DFT (PBEsol) gives CuFe2ScZr2 in I4mm ((110) in-plane biaxial strain of +3.6%) a volume of 16.4 Å³/atom.

r2SCAN meta-GGA gives PtCoV6 in Pm-3 (remark: metallic, and in good metals electrons carry most of the heat) a bulk over shear modulus of 1.95, a longitudinal sound speed of 6.50 km/s, a transverse sound speed of 3.58 km/s, a mean sound speed of 3.99 km/s, a Debye temperature of 505 K and a minimum lattice thermal conductivity of 1.4 W/(m K).

r2SCAN meta-GGA predicts that Zn5Fe4 in I4/mmm has a mean Bader basin volume (Fe) of 12.3 Å³ and a mean Bader basin volume (Zn) of 13.2 Å³.

r2SCAN meta-GGA predicts that ZrAuB in Cmcm has a states at the Fermi level per eV per atom of its element (Zr 4d) of 0.50, a states at the Fermi level per eV per atom of its element (Au 5d) of 0.060 and a states at the Fermi level per eV per atom of its element (B 2p) of 0.075.